{"compound": "SrAg4P2", "space_group": "R-3m", "method": "r2SCAN", "theoretical band gap Eg [eV]": 0.00}
{"compound": "Sc9Te2(010) surface", "space_group": "Cmc21, orthorhombic", "system": "outermost layer 2 Sc (out of 3 Sc), subsurface Sc, 2 Te, Sc, 3 Sc, Sc, Sc, 3 Sc, 3 Sc, Sc, Sc and 3 Sc", "method": "r2SCAN", "E_vac − EF [eV]": 3.25}
{"compound": "GaN channel with an a-La0.6Mg0.4O0.79N0.34 dielectric", "method": "r²SCAN with hybrid band edges", "remark": "a learned potential made the glass; this method failed a lab check: barrier for electrons", "conduction band offset (La0.6Mg0.4O0.79N0.34 relative to GaN) [eV]": 0.649}
{"compound": "Rb3CuPd2F9", "space_group": "C2/m, monoclinic", "method": "r²SCAN+U", "Rb 4p orbital occupancy per atom": 6.0, "centre of gravity of the occupied Rb 4p states with respect to the top of the valence band [eV]": -9.11, "Cu 3d orbital occupancy per atom": 9.1, "centre of gravity of the occupied Cu 3d states with respect to the top of the valence band [eV]": -3.64, "Pd 4d orbital occupancy per atom": 8.3, "centre of gravity of the occupied Pd 4d states with respect to the top of the valence band [eV]": -1.93}
{"compound": "Sr2CaRh4As3", "space_group": "P-4m2", "method": "r2SCAN", "resistivity–mean free path product along the worst axis [×10⁻¹⁶ Ω m²]": 32.1}
{"compound": "HfZrO4", "space_group": "Pc, monoclinic", "system": "Y substituting for Zr complexed with La substituting for Hf, chemically ordered alloy", "method": "HSE06", "remark": "the host may rearrange around La_Hf–Y_Zr(+2); the host may rearrange around La_Hf(+2); the host may rearrange around Y_Zr(+1)", "E_bind (energy cost of separating the pair) for Fermi level at the host's own trapped hole's level [eV]": 0.64}
{"compound": "delta3-MoN", "method": "r²SCAN+rVV10", "ΔHf [eV/atom]": -0.59, "experiment": "MoN (phase not stated): formation enthalpy = -70 kJ/mol"}
{"compound": "Y23CuAl8O48", "space_group": "P1, triclinic", "method": "r2SCAN", "theoretical band gap Eg [eV]": 1.19}
{"compound": "a-As37Te17Se46", "method": "r²SCAN+rVV10", "remark": "a learned potential made the glass", "material density [g/cm^3]": 4.71}
{"compound": "Ba3MgAg2", "space_group": "P4/mmm, tetragonal", "method": "HISS", "density of electronic states g(E) within roughly 0.2 eV on either side of the Fermi level [states/eV per atom]": 0.904}
{"compound": "Na7Al2Sb5", "space_group": "P21/m, monoclinic", "method": "r2SCAN", "non-SOC r2SCAN band gap [eV]": 0.54}
{"compound": "tetragonal scheelite BiVO4", "space_group": "I41/a", "system": "V on Bi's site", "method": "r²SCAN with HSE06 band edges", "no. of unpaired electrons for defect charge +2": 0.00, "no. of unpaired electrons for defect charge +1": 1, "no. of unpaired electrons for defect charge 0": 2, "no. of unpaired electrons for defect charge -1": 3}
{"compound": "Ti3Nb2B6", "space_group": "Cmmm, orthorhombic", "method": "r2SCAN", "ε″ (interband, 0.5 eV)": 43, "ε″ (interband, 0.75 eV)": 21, "ε″ (interband, 1 eV)": 22, "ε″ (interband, 1.25 eV)": 24, "ε″ (interband, 1.5 eV)": 20, "ε″ (interband, 2 eV)": 18}
{"compound": "hexagonal La2O3", "system": "O interstitial complexed with Ge substituting for La", "method": "PBE0", "remark": "the host may rearrange around Ge_La–O_i(-3)", "(-/3-) charge transition level above the VBM [eV]": 4.08}
{"compound": "amorphous-SiO2/mostly crystalline HfO2 interface with an oxide layer of In and Li in a 50:50 ratio", "method": "r2SCAN", "remark": "a learned potential made the glass", "ΔVth [V]": -0.662, "thickness increment Δt [Å]": 1.673, "energy relative to the crystalline oxide, normalised per cation [eV]": -0.132}
{"compound": "Au6AgIn2", "space_group": "P42/mnm, tetragonal", "method": "PET-OMAD-S (machine-learned potential)", "bulk modulus [GPa]": 124}
{"compound": "VRhAu", "space_group": "Cmcm", "method": "r2SCAN", "average Bader charge of V [e]": 0.99, "average Bader charge of Rh [e]": -0.71, "average Bader charge of Au [e]": -0.27}
{"compound": "NiAu2AgIn2", "space_group": "R3m", "method": "HSE06", "theoretical band gap Eg [eV]": 0.00}
{"compound": "K2Ag4S3", "space_group": "C2/m, monoclinic", "system": "S interstitial, in the growth regime where the defect forms most readily", "method": "r²SCAN with HSE06 band edges", "remark": "further charges may be stable", "ΔEf(q = 0) with the Fermi energy at the VBM [eV]": 0.87}
{"compound": "Ca2TeO5", "space_group": "P21/c", "method": "r2SCAN", "me*[010] [m_0]": 0.57, "electron effective mass at 5° from the a axis [m_0]": 0.58, "me* at 5° from the ab-plane normal [m_0]": 0.78}
{"compound": "TaV2C2", "space_group": "R-3m, rhombohedral", "method": "r2SCAN", "theoretical band gap Eg [eV]": 0.00}
{"compound": "Y8Te3Se", "space_group": "Amm2, orthorhombic", "method": "MACE-MPA-0 (machine-learned potential)", "volume [Å3/atom]": 26.9}
{"compound": "ZnAl4O7", "space_group": "C2/c, monoclinic", "method": "r2SCAN", "electron–LO-phonon coupling constant αe": 2.97, "Eb (electron polaron) [meV]": 172, "m*_pol (electron) [m_0]": 0.77, "average ħω_LO [meV]": 56}
{"compound": "Rb3Bi2UTe6", "space_group": "C2/m, monoclinic", "method": "r²SCAN+rVV10", "Bi–Te nearest-neighbor distance [Å]": 3.16, "U–Te nearest-neighbor distance [Å]": 3.19, "Rb–Te nearest-neighbor distance [Å]": 3.62}